CoGaAl (Pnma); r2SCAN; total e–ph coupling constant 0.22; proportion of the total e-ph coupling strength λ carried by the three lowest-lying branches 12 %; T_c 0.00 K; T_c^aniso 0.00 K; Sommerfeld constant γ including the electron-phonon factor (1 + λ) 3.7 mJ/(K² mol of formula units); N_↑(E_F) + N_↓(E_F) 0.44 per eV per atom
Mg₄Ir₂GeSi (P-6m2, No. 187); r2SCAN; total e–ph coupling constant 0.24; proportion of the total e-ph coupling strength λ carried by the three lowest-lying branches 31 %; T_c 0.00 K; T_c^aniso 0.00 K; Sommerfeld constant γ including the electron-phonon factor (1 + λ) 4.9 mJ/(K² mol of formula units); N_↑(E_F) + N_↓(E_F) 0.21 per eV per atom
D03 Fe₃Ge; PBEsol; electron-phonon coupling strength in the minority spin channel 0.34; electron–phonon transport coupling constant λ_tr for minority-spin carriers 0.33
SrPtSi₃ (I4mm, No. 107); r2SCAN; total e–ph coupling constant 0.51; proportion of the total e-ph coupling strength λ carried by the three lowest-lying branches 21 %; T_c 1.7 K; T_c^aniso 1.8 K; superconducting transition temperature from the McMillan formula 2.0 K; T_c^AD 2.0 K
ZrGeTe (P4/nmm, No. 129); r2SCAN; total e–ph coupling constant 0.19; proportion of the total e-ph coupling strength λ carried by the three lowest-lying branches 18 %; T_c 0.00 K; T_c^aniso 0.00 K; Sommerfeld constant γ including the electron-phonon factor (1 + λ) 1.8 mJ/(K² mol of formula units); N_↑(E_F) + N_↓(E_F) 0.21 per eV per atom
Re₃N (P-6m2, No. 187); PBEsol + spin-orbit coupling; total e–ph coupling constant 0.46; proportion of the total e-ph coupling strength λ carried by the three lowest-lying branches 33 %; T_c 1.2 K; T_c^aniso 1.4 K; superconducting transition temperature from the McMillan formula 1.4 K; T_c^AD 1.4 K
NbS (P-6m2); r2SCAN; total e–ph coupling constant 0.60; proportion of the total e-ph coupling strength λ carried by the three lowest-lying branches 67 %; T_c 4.0 K; T_c^aniso 5.0 K; superconducting transition temperature from the McMillan formula 4.5 K; T_c^AD 4.6 K
Zr₅SiSb₃ (P6₃/mcm, No. 193); PBEsol + spin-orbit coupling; total e–ph coupling constant 0.28; proportion of the total e-ph coupling strength λ carried by the three lowest-lying branches 8 %; T_c 0.00 K; T_c^aniso 0.00 K; Sommerfeld constant γ including the electron-phonon factor (1 + λ) 11 mJ/(K² mol of formula units); N_↑(E_F) + N_↓(E_F) 0.42 per eV per atom
LuAlSi (Cmcm); r2SCAN; total e–ph coupling constant 0.27; proportion of the total e-ph coupling strength λ carried by the three lowest-lying branches 24 %; T_c 0.00 K; T_c^aniso 0.00 K; Sommerfeld constant γ including the electron-phonon factor (1 + λ) 2.3 mJ/(K² mol of formula units); N_↑(E_F) + N_↓(E_F) 0.26 per eV per atom
Mg₄RuIrGe₂ (P-6m2, No. 187); PBEsol + spin-orbit coupling; total e–ph coupling constant 0.55; proportion of the total e-ph coupling strength λ carried by the three lowest-lying branches 39 %; T_c 1.5 K; T_c^aniso 2.1 K; superconducting transition temperature from the McMillan formula 1.8 K; T_c^AD 1.8 K
CaAu₅ (F-43m, No. 216); r2SCAN; total e–ph coupling constant 0.53; proportion of the total e-ph coupling strength λ carried by the three lowest-lying branches 39 %; T_c 0.45 K; T_c^aniso 0.50 K; superconducting transition temperature from the McMillan formula 0.51 K; T_c^AD 0.52 K; vs lab value: superconducting temperature 0.38 K (AuBe5 type)
NiGe2 (Cmce); r2SCAN; total e–ph coupling constant 0.41; proportion of the total e-ph coupling strength λ carried by the three lowest-lying branches 19 %; T_c 0.33 K; T_c^aniso 0.37 K; superconducting transition temperature from the McMillan formula 0.38 K; T_c^AD 0.39 K
CaIrGe₃ (I4mm, No. 107); r2SCAN; total e–ph coupling constant 0.49; proportion of the total e-ph coupling strength λ carried by the three lowest-lying branches 39 %; T_c 0.88 K; T_c^aniso 0.90 K; superconducting transition temperature from the McMillan formula 1.0 K; T_c^AD 1.0 K
epsilon-Ag₃Sn; PBEsol + spin-orbit coupling; total e–ph coupling constant 0.31; proportion of the total e-ph coupling strength λ carried by the three lowest-lying branches 23 %; T_c 0.00 K; T_c^aniso 0.00 K; Sommerfeld constant γ including the electron-phonon factor (1 + λ) 3.3 mJ/(K² mol of formula units); N_↑(E_F) + N_↓(E_F) 0.26 per eV per atom; vs lab value: superconducting temperature 1.36 K
VNi₂Zn (P4/mmm, No. 123); r2SCAN; total e–ph coupling constant 0.29; proportion of the total e-ph coupling strength λ carried by the three lowest-lying branches 30 %; T_c 0.00 K; T_c^aniso 0.36 K; Sommerfeld constant γ including the electron-phonon factor (1 + λ) 6.9 mJ/(K² mol of formula units); N_↑(E_F) + N_↓(E_F) 0.57 per eV per atom
Pd5InAs (P4/mmm); r2SCAN; total e–ph coupling constant 0.11; proportion of the total e-ph coupling strength λ carried by the three lowest-lying branches 31 %; T_c 0.00 K; T_c^aniso 0.00 K; Sommerfeld constant γ including the electron-phonon factor (1 + λ) 2.7 mJ/(K² mol of formula units); N_↑(E_F) + N_↓(E_F) 0.15 per eV per atom